Calculated properties

Crystal & Space group & Case & Functional & V/N [Å^3/atom] \\
\hline
Ca4 Ga2 Mg1 & R$\bar{3}$m & - & r²SCAN & 29 \\
Mg2Y2LuIn & P-3m1 & +0.75% biaxial strain in the (0001) plane & PET-OMAD-S (machine-learned potential) & 26 \\